DFT results

Crystal	Space group	Theory	Result
Rb2NaLiSe2	P-4m2, #115	SevenNet-l3i5 (machine-learned potential)	unit-cell volume 178.4 Å³; number of formula units Z 1
Rb4PtAsP	C2/m	GGA-PBEsol	unit-cell volume (Z = 4) 1057 Å³